Computed values

According to r2SCAN, Bi3Pt2Ni (P6_3/mmc, #194) has a total magnetic moment of 0.00 μB/formula unit. According to rev-vdW-DF2, Ga2AsSeBr (Pmn21) has a total magnetic moment of 0.00 μB/formula unit.